Computed values

* Fe3Co4Ge in P4/mmm, no. 123: r2SCAN (remark: metallic, and in good metals electrons carry most of the heat) B/G 1.81, longitudinal speed of sound 6.38 km/s, transverse speed of sound 3.60 km/s, average elastic wave velocity v_m 4.00 km/s, T_Debye 527 K, minimum lattice thermal conductivity 1.5 W/mK
* LaYW2C3 in Cm, no. 8: r2SCAN average QTAIM atomic volume of La 20.1 Å3, average QTAIM atomic volume of Y 14.8 Å3, average QTAIM atomic volume of W 17.3 Å3, average QTAIM atomic volume of C 13.5 Å3
* BaFe3PtSb12 in R-3, temperature: 300, grain: 50: HSE06 phonon thermal conductivity along c at 300 K from Boltzmann transport calculations with the HSE06 hybrid functional 8.38 W/mK, fraction of bulk lattice thermal conductivity retained at a grain size of 50 nm at 300 K (HSE06) 38 %
* KTl4Cl5 in Immm, no. 71: HSE06 calculated electronic band gap 3.38 eV
* C2/c Y2SiO5(11-1) on P4/nmm TmOI(001): r2SCAN+rVV10 with HSE06 band edges (remark: 4f levels left out) barrier height for holes going from Y2SiO5 to TmOI -0.26 eV, barrier height for electrons going from TmOI to Y2SiO5 2.28 eV
* Ni2Cr3O12 in P21/c: HSE06 calculated electronic band gap 2.02 eV
* L11 PtPd: rev-vdW-DF2 atomic volume 15.2 Å³/atom
* UIrGe in Pnma, no. 62: r2SCAN shear modulus G 54 GPa, Young's modulus E 145 GPa
* delafossite AgInO2 in R-3m, (01-15) surface, ending in half a plane of Ag over O, from the bulk band edges: HSE06 E_vac − E_VBM 5.74 eV
* Cu2MgO4 in I4_1/a, no. 88, (211) slab: r2SCAN workfunction 6.12 eV
* Nb3TeI7 in P3m1, no. 156, -0.8% uniaxial strain parallel to [11-20]: rev-vdW-DF2 strain energy per atom 0.577 meV per atom, longitudinal stress in uniaxial tension (+) or compression (−) -0.658 GPa
* Sc3NiIn in P6_3/mmc, no. 194: r2SCAN ε_2 at 3 eV excluding the intraband (Drude) term 14, ε_2 at 5 eV excluding the intraband (Drude) term 8.1
* BaZn2(AsO4)2 in P2_1/c, no. 14: r2SCAN calculated E_g^dir 3.88 eV
* SbAsTe3 in C2/m, no. 12: r2SCAN+rVV10 bulk modulus K 26 GPa
* Cu2TeBr6 in R-3, no. 148: r2SCAN+rVV10 B/G 2.12, longitudinal speed of sound 2.55 km/s, transverse speed of sound 1.37 km/s, average elastic wave velocity v_m 1.53 km/s, T_Debye 151 K, minimum lattice thermal conductivity 0.32 W/mK
* F in R-3m, no. 166: HSE06+D3 (remark: doubtful: two programs disagree under rVV10) calculated electronic band gap 6.07 eV
* C6H10CdCl4N2 in P2_1/c, no. 14, electrons: HSE06 with spin–orbit coupling (PF/τ)_max (300 K) 4.8 ×10¹⁰ W/(m K² s), (PF/τ)_max (600 K) 9.9 ×10¹⁰ W/(m K² s), (PF/τ)_max (900 K) 12 ×10¹⁰ W/(m K² s)
* LiBeInBr4 in P21/m: r2SCAN+rVV10 average Bader charge of Li 0.91 e, average Bader charge of Be 1.68 e, average Bader charge of In 0.78 e, average Bader charge of Br -0.84 e
* CaCoP2O7 in P-1: r2SCAN+U vibrational contribution to the free energy at 50 K 90 meV per atom, vibrational contribution to the free energy at 100 K 89 meV per atom, vibrational contribution to the free energy at 200 K 81 meV per atom, vibrational contribution to the free energy at 298 K 67 meV per atom, vibrational contribution to the free energy at 600 K -8 meV per atom, vibrational contribution to the free energy at 1000 K -159 meV per atom
* Mn3Pt in P-4m2, no. 115: r2SCAN ∂P_a/∂T at constant strain at 300 K 4.5 MPa/K, temperature derivative of thermal pressure in the b direction at 300 K 4.5 MPa/K, thermal pressure coefficient along the c axis at 300 K 4.9 MPa/K
* Sc6Ge2BiSe3 in C2/m, no. 12: r2SCAN bulk modulus K 76 GPa
* Ba8Ni6N7 in C2/c, no. 15: r2SCAN shifted to the HSE06 gap n(0) 4.44, high-frequency dielectric constant 19.7, long-wavelength Δn 2.866, birefringence value (Δn) at λ = 589 nm 1.557, direct absorption edge (α = 1 μm⁻¹) 0.79 eV
* CaGa2O4 in Cmcm, no. 63, using the CaIn2O4 cell parameters: PBEsol lowest Γ-point phonon frequency excluding acoustic modes (imaginary reported as negative) -257.5 cm-1, direction-averaged optical dielectric constant 5.190, n_∞ (orientational average) 2.278; vs expt.: unstrained CaGa2O4 (phase not stated): refractive index 1.751 (at 589 nm, least principal value)
* SrTiO3 in P21/m: r2SCAN lowest Γ-point phonon frequency excluding acoustic modes (imaginary reported as negative) 62.66 cm-1, direction-averaged optical dielectric constant 3.350, n_∞ (orientational average) 1.830; vs expt.: SrTiO3 (Pm-3m): electronic permittivity 6.1 (refractive index squared), refractive index 2.49 (average index, visible)
* NaTi2Cl6 in C2/m, no. 12: r2SCAN+U CBM effective mass 7.60 m_0
* F-43m CdSe(100) on P-4m2 AlInAs2(001) [zincblende (100)], fit 4: HSE06 (remark: not checked against measurements) barrier height for holes going from CdSe to AlInAs2 -0.54 eV, barrier height for electrons going from AlInAs2 to CdSe -0.57 eV
* Ag2SiSe3 in P21/c, -1.2% uniaxial strain along [010]: PET-OMat-S (machine-learned potential) (remark: without LO-TO splitting) maximum zone-center phonon frequency (no LO-TO splitting) 439 cm-1
* NiCoTeO6 in P42nm: r2SCAN+U μ_0M 0.39 T
* Sc2ZrAu2 in P4/mbm: r2SCAN wavelength at the reflectance minimum 390 nm, reflectance at the dip 38 %
* Ca3Cu2Hg2P4 in P-3m1, no. 164: BEEF-vdW (remark: doubtful: the gap is so narrow that the bands may be inverted) harmonic mean of the directional hole effective masses 0.120 m_0
* Rb2Pb4O7 in P-1, no. 2, (001) slab, Pb-terminated, with Pb and O beneath, from the bulk band edges: r2SCAN E_vac − E_VBM 5.57 eV
* AlTi4N3 in P63/mmc: r2SCAN with spin–orbit coupling (remark: The undoped crystal's own electrons and holes change the coefficient by 10 μV/K or more up to 10²¹ per cm³ at 300 K, up to 10²¹ at 600 K and up to 10²¹ at 900 K, and the second set's often at heavier doping and lower temperature too. Those values, of which some even have their sign reversed, hang on the overlap, and on giving electrons and holes the same relaxation time. r2SCAN can close a real gap. HSE06 gives these bands no gap) thermopower of the undoped material at 300 K assuming DOS-proportional scattering -25 μV K⁻¹, thermopower of the undoped material at 600 K assuming DOS-proportional scattering -30 μV K⁻¹, thermopower of the undoped material at 900 K assuming DOS-proportional scattering -28 μV K⁻¹